Ge1 Mg1 N2 (space group I-42d), nickel incorporated on the magnesium sublattice by hybrid DFT (HSE06) => (+1/0) level relative to the valence band maximum 0.79 eV, (+1/0) level's depth below the conduction band minimum 3.17 eV, (0/-1) level relative to the valence band maximum 3.46 eV, (0/-1) level's depth below the conduction band minimum 0.50 eV
ZB GaAs, complex formed by tellurium incorporated on the arsenic sublattice and oxygen incorporated on the arsenic sublattice by hybrid DFT (HSE06) (remark: the host may rearrange around O_As–Te_As(0)) => (+2/0) level relative to the valence band maximum 0.48 eV, (+2/0) level's depth below the conduction band minimum 0.87 eV
Cs2 O2 (space group Immm), oxygen monovacancy by DD-RSH-CAM => (0/-1) level relative to the valence band maximum 4.72 eV, (0/-1) level's depth below the conduction band minimum 0.59 eV
Ba2 Ge1 S10 Sb4 (space group P42/mbc), sulfur monovacancy, Wyck. 16i, x/a = 0.02, y/b = 0.32, z/c = 0.13 by DD-RSH-CAM (remark: further charges may be stable) => (+2/0) level relative to the valence band maximum 0.76 eV, (+2/0) level's depth below the conduction band minimum 1.37 eV
Cu2ZnSnSe3S (space group P1), N on S's site by r²SCAN with HSE06 band edges => (0/-1) level relative to the valence band maximum 0.03 eV, (0/-1) level's depth below the conduction band minimum 0.87 eV
beta-Si3N4 (space group P63/m), nitrogen self-interstitial by hybrid DFT (HSE06) => (-1/-3) level relative to the valence band maximum 3.68 eV, (-1/-3) level's depth below the conduction band minimum 2.09 eV
Ga3 O7 P1 (space group R3m), oxygen self-interstitial by DD-RSH-CAM (remark: further charges may be stable) => (+2/+1) level relative to the valence band maximum 1.66 eV, (+2/+1) level's depth below the conduction band minimum 5.77 eV, (+1/0) level relative to the valence band maximum 3.30 eV, (+1/0) level's depth below the conduction band minimum 4.13 eV, (0/-2) level relative to the valence band maximum 4.67 eV, (0/-2) level's depth below the conduction band minimum 2.76 eV
Ba1 Cl6 Pt1 (space group C2/c), chlorine monovacancy, 8f site at (0.02, 0.19, 0.95) by hybrid DFT (HSE06) => (+1/0) level relative to the valence band maximum 0.98 eV, (+1/0) level's depth below the conduction band minimum 2.12 eV, (0/-1) level relative to the valence band maximum 2.60 eV, (0/-1) level's depth below the conduction band minimum 0.50 eV
a-ZnSnO3, oxygen self-interstitial, ⟨…⟩ over sites by hybrid DFT (HSE06) (remark: this method failed its lab check; a learned potential made the glass) => (0/-2) level relative to the valence band maximum 1.92 eV, (0/-2) level's depth below the conduction band minimum 0.58 eV
alpha-quartz SiO2 (space group P3221), Hf on Si's site next to interstitial Li by hybrid DFT (HSE06) (remark: the host may rearrange around Hf_Si–Li_i(-1)) => (+1/-1) level relative to the valence band maximum 6.22 eV, (+1/-1) level's depth below the conduction band minimum 1.56 eV
P2 Sr2 Zn1 (space group Cmc21), aluminum incorporated on the zinc sublattice by r²SCAN+rVV10 with HSE06 band edges => (+1/0) level relative to the valence band maximum 1.52 eV, (+1/0) level's depth below the conduction band minimum 0.02 eV
orthorhombic Sb2Se3 (space group Pnma), yttrium incorporated on the antimony sublattice, Wyck. 4c, x/a = 0.03, y/b = 0.25, z/c = 0.17 by hybrid DFT (HSE06) => (+2/0) level relative to the valence band maximum 0.35 eV, (+2/0) level's depth below the conduction band minimum 1.09 eV